First-principles data

Ba4NiFe3O12 (space group R-3m) was studied in r²SCAN+U, where its Ba 5d PDOS at EF (states/eV/Ba atom) equals 0.013, its Ni 3d PDOS at EF (states/eV/Ni atom) equals 0.019, its Fe 3d PDOS at EF (states/eV/Fe atom) equals 0.20 and its O 2p PDOS at EF (states/eV/O atom) equals 0.16.
Within r²SCAN+rVV10, SrAg8Te6 (space group R-3) is found to have an Ag 4d PDOS at EF (states/eV/Ag atom) of 0.18, a Sr 4d PDOS at EF (states/eV/Sr atom) of 0.26, a Te 5s PDOS at EF (states/eV/Te atom) of 0.011 and a Te 5p PDOS at EF (states/eV/Te atom) of 1.12.
Pd3Bi2S2 (space group I2_13) was studied in DFT (r2SCAN), where its Pd 4d PDOS at EF (states/eV/Pd atom) equals 0.11, its Bi 6s PDOS at EF (states/eV/Bi atom) equals 0.019, its Bi 6p PDOS at EF (states/eV/Bi atom) equals 0.36 and its S 3p PDOS at EF (states/eV/S atom) equals 0.15.
YMg4Ag2 (space group Cmmm) was studied in DFT (r2SCAN), where its Y 4d PDOS at EF (states/eV/Y atom) equals 1.25 and its Ag 4d PDOS at EF (states/eV/Ag atom) equals 0.041.
YScInAl (space group P4mm) was studied in DFT (r2SCAN), where its Y 4d PDOS at EF (states/eV/Y atom) equals 0.63, its Sc 3d PDOS at EF (states/eV/Sc atom) equals 0.64, its In 5s PDOS at EF (states/eV/In atom) equals 0.040, its In 5p PDOS at EF (states/eV/In atom) equals 0.17 and its Al 3p PDOS at EF (states/eV/Al atom) equals 0.13.
Within DFT (r2SCAN), LaPd7Zn5 (space group Imm2) is found to have a La 5d PDOS at EF (states/eV/La atom) of 0.42, a La 4f PDOS at EF (states/eV/La atom) of 0.060, a Pd 4d PDOS at EF (states/eV/Pd atom) of 0.19 and a Zn 3d PDOS at EF (states/eV/Zn atom) of 0.009.
Gd2Sc2Ga2O (space group I4/mmm) was studied in DFT (r2SCAN), where its Gd 5d PDOS at EF (states/eV/Gd atom) equals 0.62, its Gd 4f PDOS at EF (states/eV/Gd atom) equals 0.022, its Sc 3d PDOS at EF (states/eV/Sc atom) equals 0.17, its Ga 4s PDOS at EF (states/eV/Ga atom) equals 0.011, its Ga 4p PDOS at EF (states/eV/Ga atom) equals 0.31 and its O 2p PDOS at EF (states/eV/O atom) equals 0.018.
Mo3Al8 (space group C2/m) was studied in DFT (r2SCAN), where its Mo 4d PDOS at EF (states/eV/Mo atom) equals 0.068 and its Al 3p PDOS at EF (states/eV/Al atom) equals 0.017.